Simulation summary

## ε-iron monosilicide
DFT (LDA) results
unit-cell volume (8 atoms): 84.11 Å³
volume per atom: 10.51 Å³

## D022 VNi3 (space group I4/mmm)
rev-vdW-DF2 results
cell volume: 87.90 Å³
number of formula units Z: 2